Simulation summary

compound & space group & system & theory & remark & theoretical band gap [eV] & expt. \\
\hline
RbPbTbBr$_{6}$ (rubidium lead terbium bromide) & No. 163 & - & HSE06 & 4f levels left out & 5.03 & - \\
NaB$_{2}$NbO$_{6}$ & No. 148 & - & N12 & - & 3.37 & - \\
Al$_{2}$O$_{3}$ (aluminum oxide) & No. 36 & +3% biaxial strain in (001), no Poisson relaxation & r2SCAN & - & 4.61 & unstrained Al2O3 (α, R-3c): band gap 8.7 eV (single crystal) \\
In4Ga3AlAs8 & P-4m2 & - & HSE06 & - & 0.86 & - \\
rhombohedral Bi$_{2}$Te$_{3}$ & No. 166 & geometry from r2SCAN plus rVV10 nonlocal correlation & GLLB-SC & - & 0.95 & band gap 0.13 eV (tetradymite-type, 300 K) \\
Ba2TcH7 & Cm & +4.5% shear strain between [001] and [010] & PBEsol & - & 1.45 & - \\
intermetallic Ta$_{3}$Co & No. 63 & cell parameters taken from Ta$_{3}$Rh & r2SCAN & - & 0.00 & - \\
Sr$_{2}$CdPAs & No. 11 & - & M05 & doubtful: a reported test of magnetic order or of stability may not show what is said of it & 2.42 & - \\
KCdGeO$_{3}$F & No. 187 & - & HSE06@PBE & - & 2.53 & - \\
Pt$_{2}$NiSi$_{3}$ (platinum nickel silicide) & No. 160 & (11$\bar{2}$0) plane strained biaxially by -3% & revTPSS & - & 0.00 & - \\
NbPt & - & (100) film, about 9 Å thick, with Ti for the outermost Nb & HSE06 & - & 0.00 & - \\
KSnGaF6 & P312 & - & DD-RSH-CAM & - & 7.10 & - \\